Computed values

At the r2SCAN+U level, KCu(HSeO$_3$)$_2$Br (space group P2/c) shows an average Bader charge of K of 0.89 e, an average Bader charge of Cu of 1.23 e, an average Bader charge of H of 0.65 e, an average Bader charge of Se of 2.07 e, an average Bader charge of Br of -0.71 e and an average Bader charge of O of -1.14 e.
At the r2SCAN meta-GGA level, CoRh$_3$ (space group P6$_3$/mmc) shows a resistivity–mean free path product along the worst axis of 9.17 ×10⁻¹⁶ Ω m² and a spin polarisation of the current of 2 %.
According to r2SCAN+rVV10, C8H12N2NiO4S (space group Pmc21) has a minimum N–H interatomic distance of 1.02 angstrom, a minimum H–C interatomic distance of 1.09 angstrom, a C–C nearest-neighbor distance of 1.39 angstrom, a minimum O–S interatomic distance of 1.48 angstrom and a minimum Ni–O interatomic distance of 2.04 angstrom.
According to r2SCAN meta-GGA, Zr2O(AsO4)2 (space group Cmce) (at 300 K) has a phononic part of the thermal conductivity of 3.4 W/mK, an isotopically pure lattice thermal conductivity of 3.4 W/mK, a lattice thermal conductivity κ$_L$ for 100 nm grains of 2.8 W/mK, a lattice contribution to the thermal diffusivity of 1.6 mm²/s, a constant-volume heat capacity of 2.10 MJ/(m³ K) and a heat-capacity-weighted anharmonic phonon linewidth as a percentage of frequency of 2.9.
According to r2SCAN meta-GGA, Hf$_3$Fe$_2$Pd (space group P4/mmm) has a Curie temperature (Tc) of 578 K, a mean-field transition temperature T$_{MF}$ of 726 K and a Curie-Weiss temperature θ$_{CW}$ of 726 K.
At the GGA-PBEsol level, LaCoGe (space group P4/nmm) (FM ordering) shows a net magnetic moment μ of 0.12 Bohr magnetons per atom.
At the r2SCAN meta-GGA level, BaCaCoN$_2$ (space group C2/m) shows an upper limit of the phonon spectrum of 657 cm^-1, a phonon band center of 262 cm^-1, a Debye temperature θ$_D$ from the average phonon frequency of 503 K, a width of the largest phonon bandgap of 68 cm^-1, a ZPVE of 48.8 meV per atom and an isochoric specific heat capacity (298 K) of 0.402 kJ/(kg K).
At the r2SCAN meta-GGA level, CuTlTe$_2$ (space group I$\bar{4}$2d) shows a lowest Γ-point phonon frequency excluding acoustic modes (imaginary reported as negative) of 37.95 cm^-1.